Au2S (Pn-3m), at 2 GPa by PBEsol => electron band mass 0.17 mₑ
CaMg2N2 (P-3m1, No. 164) by PBE+D3 => electron band mass 0.20 mₑ
sellaite (MgF2), -2% strain applied along the [001] axis by LAK => electron band mass 0.52 mₑ
rocksalt BaTe (Fm-3m, No. 225) by PBEsol => electron band mass 0.35 mₑ
HfSi7C8 (P3m1, No. 156) by GFN1-xTB (tight binding) (remark: doubtful) => electron band mass 3.51 mₑ
ScGaAlN3 (P3m1, No. 156) by PBEsol => electron band mass 0.46 mₑ
GaBP2 (P3m1, No. 156) by LDA (remark: doubtful: the gap is so narrow that the bands may be inverted) => electron band mass 0.32 mₑ
Nowotny–Juza LiZnP by PBEsol => electron band mass 0.31 mₑ
ordered Al0.5Ga0.5As (Cm, No. 8) by r2SCAN+D3(BJ) => electron band mass 0.12 mₑ
ordered In0.75Ga0.25Se (Pm, No. 6) by PBE+D3(BJ) (remark: doubtful: the gap is so narrow that the bands may be inverted) => electron band mass 0.07 mₑ